r2SCAN meta-GGA gives MgSc₆SiO₁₂ (space group #148) a magnetization M of 0.0 μ_B/atom.